Calculations on Sc2CO (R-3m) (temperature: 300, bands: hse06, doping: 19) with Boltzmann transport at a constant relaxation time (r2SCAN's bands fitted to HSE06's, with spin-orbit coupling) yield a CRTA Seebeck coefficient α at room temperature for 10¹⁹ cm⁻³ electron doping of -259 μV/K, an electron conductivity effective mass at room temperature and a carrier concentration of 10¹⁹ cm⁻³ of 0.26 m₀, a Nv*K* for 10¹⁹ electrons/cm³ at room temperature of 4.7, an n-type PF_max (300 K, τ = 10 fs) of 10.1 μW/(cm K²), a (S²σ)_max for electron doping along the highest-PF axis (CRTA, τ = 10 fs, T = 300 K) of 10.8 μW/(cm K²) and a peak σS² along the most favorable axis relative to σS² along the least favorable axis at equal n-type doping (300 K) of 1.2.